compound & space group & method & result \\
\hline
HfTi$_5$N$_5$ & C2/m & DFT (r2SCAN) & energy above hull 36 meV/atom; cohesive energy 6.69 eV/atom; states at Fermi level 0.50 per eV per atom; unenhanced Sommerfeld coefficient 13.0 mJ/(mol K²); density 6.84 g/cm³; formation energy with spin-orbit coupling -1.806 eV/atom \\
KCu$_2$PdBr$_8$ & P$\bar{1}$ & r2SCAN+U+rVV10 & energy above hull 100 meV/atom; states at Fermi level 0.32 per eV per atom; unenhanced Sommerfeld coefficient 9.1 mJ/(mol K²); density 4.33 g/cm³ \\
Y4SiAs2Se & I-4m2 & DFT (r2SCAN) & energy above hull 29 meV/atom; cohesive energy 5.34 eV/atom; states at Fermi level 0.12 per eV per atom; unenhanced Sommerfeld coefficient 2.24 mJ/(mol K²); density 5.16 g/cm³ \\
PaRu3H & Pm-3m & DFT (r2SCAN) & energy above hull 0.0 meV/atom; cohesive energy 5.90 eV/atom; states at Fermi level 0.66 per eV per atom; unenhanced Sommerfeld coefficient 7.80 mJ/(mol K²); density 13.35 g/cm³; formation energy with spin-orbit coupling -0.405 eV/atom \\
ZrTaCo2Ir2Zn2 & P-4m2 & DFT (r2SCAN) & energy above hull 38 meV/atom; cohesive energy 5.52 eV/atom; states at Fermi level 0.28 per eV per atom; unenhanced Sommerfeld coefficient 5.20 mJ/(mol K²); density 12.94 g/cm³; formation energy with spin-orbit coupling -0.477 eV/atom \\
Y$_{10}$IrSb$_5$ & Pmc2$_1$ & r2SCAN+rVV10 & energy above hull 9 meV/atom; cohesive energy 5.14 eV/atom; states at Fermi level 0.61 per eV per atom; unenhanced Sommerfeld coefficient 23.0 mJ/(mol K²); density 6.38 g/cm³; formation energy with spin-orbit coupling -1.076 eV/atom \\
Nb$_3$O & R$\bar{3}$c & DFT (r2SCAN) & energy above hull 142 meV/atom; cohesive energy 6.50 eV/atom; states at Fermi level 0.62 per eV per atom; unenhanced Sommerfeld coefficient 5.84 mJ/(mol K²); density 8.22 g/cm³ \\
Ru$_2$MoAl & P4/mmm & DFT (r2SCAN) & energy above hull 35 meV/atom; cohesive energy 5.85 eV/atom; states at Fermi level 0.55 per eV per atom; unenhanced Sommerfeld coefficient 5.16 mJ/(mol K²); density 9.71 g/cm³ \\